{"formula": "Sr2Pd3ZnSb4", "sg": "P-4m2", "xc": "r²SCAN", "wavelength (dip in reflectance) [nm]": 550, "reflectance (dip in reflectance) [%]": 33}
{"formula": "La2GeSi", "sg": "Cmc21", "xc": "r²SCAN", "wavelength (dip in reflectance) [nm]": 450, "reflectance (dip in reflectance) [%]": 42}
{"formula": "Mg5Pd3", "sg": "I4/mcm", "xc": "r²SCAN", "wavelength (dip in reflectance) [nm]": 430, "reflectance (dip in reflectance) [%]": 52}
{"formula": "B8 beryllium telluride", "xc": "r²SCAN", "wavelength (dip in reflectance) [nm]": 420, "reflectance (dip in reflectance) [%]": 41}
{"formula": "TaNbPd4", "sg": "Pmmm", "xc": "r²SCAN", "wavelength (dip in reflectance) [nm]": 520, "reflectance (dip in reflectance) [%]": 50}
{"formula": "Hf", "sg": "Im-3m", "xc": "r²SCAN", "wavelength (dip in reflectance) [nm]": 480, "reflectance (dip in reflectance) [%]": 30}
{"formula": "AuSnNb2S4", "sg": "P-3m1", "xc": "r²SCAN", "wavelength (dip in reflectance) [nm]": 520, "reflectance (dip in reflectance) [%]": 35}
{"formula": "YIr3B4", "sg": "P63/m", "xc": "r²SCAN", "wavelength (dip in reflectance) [nm]": 400, "reflectance (dip in reflectance) [%]": 45}
{"formula": "Sc3PbB", "sg": "Pm-3m", "xc": "r²SCAN", "wavelength (dip in reflectance) [nm]": 400, "reflectance (dip in reflectance) [%]": 45}
{"formula": "Y6Cu5Zn", "sg": "Cmmm", "xc": "r²SCAN", "wavelength (dip in reflectance) [nm]": 400, "reflectance (dip in reflectance) [%]": 31}
{"formula": "La4ON2", "sg": "R-3m", "xc": "r2SCAN+rVV10", "wavelength (dip in reflectance) [nm]": 500, "reflectance (dip in reflectance) [%]": 12}
{"formula": "Zn8GaAl2", "sg": "C2/m", "xc": "r²SCAN", "wavelength (dip in reflectance) [nm]": 540, "reflectance (dip in reflectance) [%]": 75}